Calculated properties

| crystal | symmetry | case | method | remark | result |
|---|---|---|---|---|---|
| TaFe6Zn | P4/mmm | - | PBEsol | - | cell volume per atom 11.9 A^3/atom |
| U2PS | #166 | - | r2SCAN | - | bare Drude plasma energy 4.19 eV; minimum unscreened plasma energy over polarizations 4.03 eV; lowest volume plasmon energy E_p 13.17 eV; solar absorptance of an opaque sample 53 %; luminous transmittance of a 10 nm thick film 52 %; hyperbolic bandwidth 0.00 eV |
| LaAuCu4 | F-43m | - | MACE-MPA-0 (machine-learned potential) | without LO-TO splitting | highest-frequency Γ mode without LO–TO splitting 209 cm⁻¹ |
| wurtzite-stannite copper zinc silicon selenide | - | silicon-site bismuth (BiSi), 1-in-4 replacement | r2SCAN | - | total spin magnetic moment of the cell 0.926 μB; maximum spin magnetic moment on a single atom 0.100 μB |
| Ca2IrPd3Sn4 | #115 | - | r2SCAN | - | stiffness matrix element C11 114 GPa; stiffness matrix element C12 58.3 GPa; stiffness matrix element C13 87.9 GPa; stiffness matrix element C33 142 GPa; stiffness matrix element C44 27.8 GPa; stiffness matrix element C66 23.3 GPa |
| ordered Sn0.5Ge0.5Se0.5Te0.5 | #11 | -1% [010] uniaxial strain | rVV10 | - | frequency of the lowest Γ-point optical mode (negative values denote imaginary frequencies) 25.49 cm⁻¹ |
| Ca2Pt2Pd2P3 | #119 | neutral vacancy on the phosphorus sublattice (VP) (5-fold site), 36-atom cell, chemical potentials of the pure elements | OFR2 | doubtful: it includes the strain energy of another functional's geometry | E_f 2.64 eV |
| MnIBr2 | Cm | - | HSE06 | - | calculated spin-resolved band gap (one channel) 3.87 eV |